| formula | symmetry | case | method | remark | result | lab value |
|---|---|---|---|---|---|---|
| Pd3Ag2Ga | Cmmm | - | DFT-r2SCAN | - | Ga-site Vzz -2.37 ×10²¹ V/m²; asymmetry parameter of the electric field gradient at Ga 0.14; magnitude of e²qQ/h at the Ga site 9.79 MHz; highest-frequency Ga NQR line 4.91 MHz | - |
| I41/amd Mo2N(100) deposited on Pnma GeSe(100) | - | - | r2SCAN+rVV10 | - | shortest nearest-neighbour distance across the interface 2.52 angstrom; interfacial dipole shift -0.03 eV | - |
| LaY3O6 | Ia-3 | electrons | HSE06+SOC | - | Seebeck coefficient S at T = 900 K and doping concentration 1e+18 cm⁻³ -597 μV K⁻¹; Seebeck coefficient S at T = 900 K and doping concentration 1e+19 cm⁻³ -401 μV K⁻¹; Seebeck coefficient S at T = 900 K and doping concentration 1e+20 cm⁻³ -219 μV K⁻¹; Seebeck coefficient S at T = 900 K and doping concentration 1e+21 cm⁻³ -96 μV K⁻¹ | - |
| LuScVFe3 | P63mc, hexagonal | double counting: fixed, bands: pbesol, kelvin: 600 | PBEsol+DMFT at 600 K with a fixed double counting, paramagnetic | - | DMFT bandgap Eg in the PM phase 0.0 eV; correlation-induced mass enhancement calculated with DMFT 2.04; linear specific-heat coefficient γ (DMFT, per f.u.) 65.7 mJ/(mol K²); DMFT long-time local moment along one axis in the paramagnetic state, maximum over sites 0.95 Bohr magnetons; largest equal-time local moment along one axis in DMFT 2.04 Bohr magnetons | - |
| YInO2S | P4mm, tetragonal | - | DFT-r2SCAN | - | average electron effective mass 0.27 m₀ | - |
| (001) NaScHfSe4 surface | P21/m, monoclinic | - | DFT-r2SCAN | - | surface ionization potential (IP) 3.5 eV | - |
| Ag3NpSe4 | C2/m, monoclinic | - | DFT-r2SCAN | - | net magnetization 0.18 T; spin polarization at the Fermi level 3 % | - |
| Sn3SbTe2 | I4mm, tetragonal | - | r2SCAN+rVV10 | - | wavelength of the dip in reflectivity 530 nm; minimum reflectance of the dip 69 % | - |
| Sc4TiO4 | I4/m | on the lattice of Sc4TiN4 | MS2 | - | average DOS within approximately ±0.2 eV of the Fermi level 0.639 states/eV per atom | - |
| CdC2H3PO3·H2O | Pmn21, orthorhombic | conduction-band electrons | r2SCAN+SOC | - | Seebeck coefficient S at T = 900 K and doping concentration 1e+18 cm⁻³ -773 μV K⁻¹; Seebeck coefficient S at T = 900 K and doping concentration 1e+19 cm⁻³ -574 μV K⁻¹; Seebeck coefficient S at T = 900 K and doping concentration 1e+20 cm⁻³ -376 μV K⁻¹; Seebeck coefficient S at T = 900 K and doping concentration 1e+21 cm⁻³ -182 μV K⁻¹ | - |
| La2Ir3PdGe4 | P-4m2, tetragonal | - | DFT-r2SCAN | - | colour parameter L* 73; CIE 1976 a* coordinate 4; CIELAB yellow-blue coordinate b* 7; chroma (C*ab) 8 | - |
| hcp Ru | P63/mmc | - | PBE0 | - | rigidity modulus μ of the isotropic aggregate 240 GPa; orientation-averaged Young's modulus 593 GPa; Poisson coefficient ν in the isotropic approximation 0.233; C11 682 GPa; C12 202 GPa; C13 203 GPa | shear modulus 172 GPa, Young's modulus 422 GPa (hcp), Poisson's ratio 0.25 (hcp, 298 K, annealed), C11 576.3 GPa (hexagonal, single crystal, 293 K, ultrasonic), C12 187.4 GPa (hexagonal, single crystal, 293 K, ultrasonic), C13 168 GPa (hexagonal, single crystal, 298 K) |
| Fm-3m Ni(111)/R-3m RbNdS2(0001) Schottky contact | - | - | r2SCAN+rVV10 with HSE06 band edges | this method failed a lab check: a barrier's change between two metals on one substrate; 4f levels left out | φBn 2.80 eV; φBp 0.28 eV | - |
| K2PtS2 | Cmc21, orthorhombic | - | DFT-PBEsol | doubtful | harmonic mean of the directional hole effective masses 1.838 m₀ | - |
| CaAu5Zn | I-4m2, tetragonal | - | DFT-r2SCAN | - | interband contribution to ε2 at 0.5 eV 71; interband contribution to ε2 at 0.75 eV 46; interband contribution to ε2 at 1 eV 37; interband contribution to ε2 at 1.25 eV 36; interband contribution to ε2 at 1.5 eV 28; interband contribution to ε2 at 2 eV 19 | - |
| La3Ga2 | P4/mbm, tetragonal | - | DFT-r2SCAN | - | mean net atomic charge of La from Bader analysis 0.97 e; mean net atomic charge of Ga from Bader analysis -1.45 e | - |
| Rb2PtTe2 | Immm, orthorhombic | at 300 K | r2SCAN+rVV10 | - | third-order anharmonic force in classically sampled thermal configurations as a percent of the harmonic force 22; percent 4-phonon contribution to τ⁻¹ of heat-carrying phonons 13; off-diagonal contribution to lattice thermal conductivity in percent 3 | - |
| Sr2Sb | I4/mmm | - | r2SCAN+rVV10 | - | G 22.9 GPa; Young's modulus 55.2 GPa; Poisson's ratio 0.20; theoretical density 4.43 g/cm3; bulk modulus under hydrostatic loading 30.4 GPa; elastic anisotropy (universal index) 0.20 | - |
| CoSn2 | I4/mcm | -3% uniaxial strain along [110] | DFT-HSE06 | - | wavenumber of the lowest-lying optical phonon at the Brillouin zone centre (negative if imaginary) 99.63 cm-1 | - |
| AcHf2N3 | Immm | - | DFT-r2SCAN | - | compression modulus 188 GPa | - |
| Ca5InSi2 | I4/mcm, tetragonal | - | DFT-r2SCAN | - | compression modulus 38 GPa | - |
| Cs2MgZnF6 | R-3m, rhombohedral | - | DFT-r2SCAN | - | mean net atomic charge of Cs from Bader analysis 0.92 e; mean net atomic charge of Mg from Bader analysis 1.79 e; mean net atomic charge of Zn from Bader analysis 1.49 e; mean net atomic charge of F from Bader analysis -0.85 e | - |
| Pb2HgSn3Se6 | C2/m, monoclinic | -2% uniaxial strain along [010] | r2SCAN-L | - | calculated band-gap energy 0.2 eV | - |
| Pb2As2O7 | C2/m, monoclinic | - | DFT-r2SCAN | - | electron effective mass at 11° from the a axis 0.34 m₀; electron effective mass along the b axis 0.64 m₀; conduction-band effective mass at 11° from the normal to the (001) plane 0.71 m₀ | - |
| Na4AuPu3S8 | C2/m | - | DFT-r2SCAN | - | DOS at EF with SOC 0.47 per eV per atom | - |
| Ba2HgS3 | Pnma | - | r2SCAN+rVV10 | - | √⟨u_a²⟩ of Ba at 298 K 0.105 angstrom; rms displacement of Ba along the b axis at 298 K 0.097 angstrom; rms thermal displacement of Ba atoms parallel to c at 298 K 0.106 angstrom; √⟨u_a²⟩ of Hg at 298 K 0.113 angstrom; rms displacement of Hg along the b axis at 298 K 0.119 angstrom; rms thermal displacement of Hg atoms parallel to c at 298 K 0.117 angstrom | - |
| GaS2BrO8 | C2/m, monoclinic | - | DFT-r2SCAN | - | average electron effective mass 1.00 m₀ | - |
| SrSnO3 | Cmcm | interstitial Sr, in the growth that favours it most | r2SCAN with HSE06 band edges | further charges may be stable | E_form (EF at midgap) 6.49 eV | - |
| HgCd2S3 | Cmc21, orthorhombic | In incorporated on the Cd sublattice, in the growth that favours it most | r2SCAN+rVV10 with HSE06 band edges | - | energy of formation for net charge +1 with the electron chemical potential at the VBM -1.13 eV; energy of formation for net charge 0 with the electron chemical potential at the VBM 0.47 eV | - |
| V2MoF8 | C2/m, monoclinic | - | r2SCAN+U | - | second-order elastic constant C44 25.6 GPa; second-order elastic constant C55 17.6 GPa; second-order elastic constant C66 24.7 GPa; second-order elastic constant C15 -20.3 GPa; second-order elastic constant C25 7.3 GPa; second-order elastic constant C35 -3.8 GPa | - |
| CsRbAl2S4 | C2, monoclinic | -3% uniaxial strain along [010] | MS0 | - | volume 30 Å³/atom | - |
| Y3MgCu4 | R-3m, rhombohedral | - | DFT-r2SCAN | - | (ρλ)_max (worst transport axis) 14.6 ×10⁻¹⁶ Ω m² | - |